Calculated properties

Crystal, Theory, Unit cell volume [Å³], Number of atoms in the cell
zinc-blende ZnSe, r²SCAN, 180.8, 8